Simulation summary

Crystal; Symmetry; Functional; Result
SnIn2Zr9; P4/mmm, tetragonal; r2SCAN; "E above hull 10 meV per atom; cohesive energy per atom 5.27 eV atom⁻¹; N(EF) 0.64 per eV per atom; bare electronic specific heat coefficient γ 18.0 mJ/(mol K²); mass per unit volume 7.28 g cm⁻³; formation energy per atom including spin-orbit coupling -0.332 eV atom⁻¹"
Pt2AgO6; P-31m, trigonal; r2SCAN; "E above hull 107 meV per atom; cohesive energy per atom 3.84 eV atom⁻¹; N(EF) 0.59 per eV per atom; bare electronic specific heat coefficient γ 12.60 mJ/(mol K²); mass per unit volume 9.31 g cm⁻³; formation energy per atom including spin-orbit coupling -0.391 eV atom⁻¹"
Zr4Rh3Au; Imm2; r2SCAN; "E above hull 0.0 meV per atom; cohesive energy per atom 6.12 eV atom⁻¹; N(EF) 0.81 per eV per atom; bare electronic specific heat coefficient γ 15.36 mJ/(mol K²); mass per unit volume 9.67 g cm⁻³; formation energy per atom including spin-orbit coupling -0.818 eV atom⁻¹"
HfSiAs; P4/nmm, tetragonal; r2SCAN; "E above hull 21 meV per atom; cohesive energy per atom 5.38 eV atom⁻¹; N(EF) 0.30 per eV per atom; bare electronic specific heat coefficient γ 2.13 mJ/(mol K²); mass per unit volume 8.82 g cm⁻³; formation energy per atom including spin-orbit coupling -0.747 eV atom⁻¹"
Li4BaYb2As4; Immm; r2SCAN; "E above hull 42 meV per atom; cohesive energy per atom 3.28 eV atom⁻¹; N(EF) 0.55 per eV per atom; bare electronic specific heat coefficient γ 14.3 mJ/(mol K²); mass per unit volume 5.80 g cm⁻³; formation energy per atom including spin-orbit coupling -1.106 eV atom⁻¹"
Zr5Ge4; P6_3/mcm, hexagonal; r2SCAN; "E above hull 36 meV per atom; cohesive energy per atom 5.77 eV atom⁻¹; N(EF) 0.42 per eV per atom; bare electronic specific heat coefficient γ 9.00 mJ/(mol K²); mass per unit volume 7.22 g cm⁻³"
AlCu2Pd6; Fmmm, orthorhombic; r2SCAN; "E above hull 0.0 meV per atom; cohesive energy per atom 4.37 eV atom⁻¹; N(EF) 0.39 per eV per atom; bare electronic specific heat coefficient γ 8.37 mJ/(mol K²); mass per unit volume 10.5 g cm⁻³"
Sn3CuY2; Fmmm, orthorhombic; r2SCAN; "E above hull 155 meV per atom; cohesive energy per atom 4.16 eV atom⁻¹; N(EF) 0.32 per eV per atom; bare electronic specific heat coefficient γ 4.56 mJ/(mol K²); mass per unit volume 6.75 g cm⁻³; formation energy per atom including spin-orbit coupling -0.506 eV atom⁻¹"